DFT results

With r²SCAN+rVV10, we obtain for I4/m Ti4O5(100) on P-3m1 BaMg2P2(10-11) a shortest nearest-neighbor distance across the interface of 2.01 angstrom and a dipole potential step across the interface of 0.577 eV.